Simulation summary

orthorhombic CdPt₂Sr₂ [Immm] by r²SCAN → cell volume V (10 atoms) 249.3 Å³, volume per atom 24.93 Å³